Computed values

Crystal & Space group & Functional & Result \\
\hline
ZrHfSr2O6 & P4/mcc & PBE & unit-cell volume (20 atoms) 281.6 Å³ \\
Al4AsP3 & Pmm2 & HSE06 & unit-cell volume 168.8 Å³; number of formula units Z 1; volume per atom 21.09 Å³ \\
indium niobate & P-4m2 & MACE-MPA-0 (machine-learned potential) & unit-cell volume (6 atoms) 69.95 Å³ \\
half-Heusler CdNaAs & - & PBEsol & unit-cell volume (Z = 4) 275.7 Å³ \\
W2Mo8AlNi & P-1 & HSE06 & unit-cell volume (12 atoms) 180.9 Å³ \\
NaPbIrH6 & P3m1 & PET-MAD-S 1.6 (machine-learned potential) & unit-cell volume 113.8 Å³; number of formula units Z 1 \\
strontium iodide & R-3 & r2SCAN+rVV10 & unit-cell volume (hexagonal axes) 2800 Å³; number of atoms in the cell 54 \\
Sr2ZrTiO6 & P4/mmm & PET-OMat-S (machine-learned potential) & unit-cell volume (10 atoms) 133.9 Å³ \\